At the DFT-HSE06 level, nickel sulfate [Cmcm] shows a μ_spin(Ni) of 1.74 μB. Measurements on NiSO4 (Cmcm) find an ordered moment of 2.1 μB (CrVO4 type, for Ni, neutron diffraction). At the AM05 level, Li₃NiCoMnO₆ [C2] shows a μ_spin(Ni) of 1.44 μB and a μ_spin(Mn) of 2.38 μB. At the MS2 level, CuAl2-type Zr₂Ni shows a μ_spin(Ni) of 0.00 μB.